[B3LYP] Cs2FeO6Se2 [R-3m, rhombohedral]: unit cell volume (hexagonal axes, Z = 3) = 618.3 Å³
[revPBE] ordered Cs0.25Rb0.75Br0.5I0.5 [I4mm, tetragonal]: unit cell volume = 747.6 Å³, number of atoms in the cell = 16, volume per atom = 46.73 Å³
[r2SCAN+rVV10] Au2InSb [R-3m, rhombohedral]: unit cell volume (hexagonal axes) = 270.5 Å³, number of atoms in the cell = 12
[r2SCAN+rVV10] NOZr3 [R-3, rhombohedral]: unit cell volume (hexagonal axes) = 429.9 Å³, number of atoms in the cell = 30